crystal	symmetry	system	theory	remark	result
orthorhombic GaBa4Sb	Pnma	-	r²SCAN	-	average atomic basin volume of barium from Bader analysis 34.9 Å^3; average atomic basin volume of gallium from Bader analysis 56.1 Å^3; average atomic basin volume of antimony from Bader analysis 58.8 Å^3
monoclinic Sc5As2	C2/c	-	r²SCAN	-	mean atoms-in-molecules (AIM) charge on Sc 0.92 e; mean atoms-in-molecules (AIM) charge on As -2.31 e
rhombohedral GaV3Nb2	R-3m	-	r²SCAN	-	average interband ε₂ between 800 and 2500 nm 54
AgNiFeF6	P-31c	-	r²SCAN+U	-	K_0 56 GPa
Pd2AuMg	P42/mmc	+1% uniaxial strain along [110]	PET-MAD-S 1.6 (machine-learned potential)	-	volume 16.1 Å³/atom
trigonal Mg5SrSb4	P-3m1	-	r²SCAN+rVV10	-	rms vibrational amplitude of strontium along a single axis at T = 298 K 0.106 Å; rms vibrational amplitude of magnesium along a single axis at T = 298 K 0.126 Å; rms vibrational amplitude of antimony along a single axis at T = 298 K 0.102 Å
cubic CaSi23	Pm-3n	-	r²SCAN	-	density of electronic states at ε_F 0.24 per eV per atom
SrMg(100) (Pm-3m) grown on LiF(100) (Fm-3m)	-	-	r²SCAN+rVV10	-	minimum atom–atom distance between film and substrate 2.21 Å; dipole-induced potential shift at the interface 1.70 eV
MnSb4S7	C2/m	-	r²SCAN+rVV10	-	intralayer electron effective mass 0.17 m₀; electron effective mass m_n* (density of states) 0.32 m₀; N_c at 300 K 4.4e+18 cm⁻³; energy separation to the next conduction band of the same spin 0.29 eV; effective hole mass 1.1 m₀; in-plane effective mass of holes 1.1 m₀
monoclinic PuCu2Br8	C2/m	-	r²SCAN+U+rVV10	-	magnetization M 0.36 μ_B/atom
trigonal Bi2Au2CaSr	P-3m1	-	r²SCAN+rVV10	-	interband contribution to ε_2 at 3 eV 12; interband contribution to ε_2 at 5 eV 6.3
orthorhombic Ir3FeHf2	Cmmm	+0.75% strain applied along the [001] axis	SevenNet-l3i5 (machine-learned potential)	-	strain energy per atom 0.411 meV atom⁻¹; uniaxial stress σ (positive in tension) 1.101 GPa
rhombohedral CrTl2KBr6	R-3	-	r²SCAN+U+rVV10	-	m_e* in the ab plane 2.4 m₀; electron effective mass along the c axis 1.9 m₀
trigonal Ti2RhSr3O9	P-3m1	-	r²SCAN	-	unscreened plasma frequency 1.55 eV; √⟨v_F²⟩ 2.03 ×10⁵ m/s; ρλ 43.7 ×10⁻¹⁶ Ω m²; smallest principal plasma frequency 0.80 eV; largest principal value of ω_p 1.81 eV; ρλ product along the best axis 32.0 ×10⁻¹⁶ Ω m²
monoclinic C10H10ClNO4	P21/m	-	r²SCAN+rVV10	-	shear modulus 6.6 GPa; E-modulus 17.3 GPa; Poisson's ratio ν 0.32; density 1.63 g/cm3; K 13.9 GPa; A_U 1.7
orthorhombic VBaOF4	Pca21	-	r²SCAN+U	-	ΔE to next VB (same spin) 0.00 eV; absolute VBM↑–VBM↓ separation 2.02 eV
rhombohedral W4Nb3	R3	neutral antisite W on the Nb sublattice, supercell size: 35 atoms, chemical potential limit: Nb-rich	GGA-PBEsol	-	defect formation energy 0.02 eV
L10 manganese aluminum	-	-1% strain applied along the [100] axis	BEEF-vdW	-	lowest zone-centre optic mode frequency (negative when imaginary) 282.4 1/cm
crystalline Al3Re on amorphous HfO2	-	-	r²SCAN with HSE06 band edges	a learned potential made the glass; doubtful	hole Schottky barrier 4.312 eV
trigonal MgCa2H6	P-3m1	-	r²SCAN	-	convex hull distance ΔE_hull 42 meV atom⁻¹; cohesive energy (E_coh) 2.71 eV per atom; density 1.97 g/cm3
Ti3Ta2C4	C2/m	-	r²SCAN	-	interband contribution to ε_2 at 0.5 eV 48; interband contribution to ε_2 at 0.75 eV 31; interband contribution to ε_2 at 1 eV 28; interband contribution to ε_2 at 1.25 eV 23; interband contribution to ε_2 at 1.5 eV 20; interband contribution to ε_2 at 2 eV 21
orthorhombic URhTlS3	Cmcm	-	r²SCAN	-	unscreened plasma frequency 1.83 eV; √⟨v_F²⟩ 2.56 ×10⁵ m/s; ρλ 43.7 ×10⁻¹⁶ Ω m²; smallest principal plasma frequency 0.70 eV; largest principal value of ω_p 2.99 eV; ρλ product along the best axis 17.3 ×10⁻¹⁶ Ω m²
FeCo15Ni4	P4/mmm	at 5 GPa	MEAM (force field)	-	volume 10.8 Å³/atom
monoclinic Ga2InBSb4	Pm	+2% biaxial strain parallel to (001)	MACE-MPA-0 (machine-learned potential)	-	lowest zone-centre optic mode frequency (negative when imaginary) 39.36 1/cm